Simulation summary

With DFT-r2SCAN, we obtain for Ti2CoIr2AuAl2 in P-4m2 an unscreened Drude plasma energy of 3.47 eV, an unscreened plasma energy (minimum over polarisation directions) of 3.38 eV, a lowest plasmon energy of 18.51 eV, an absorptance averaged over the solar spectrum in the opaque limit of 51 %, a T_vis of a 10 nm film of 27 % and a spectral extent of optical hyperbolicity of 0.00 eV.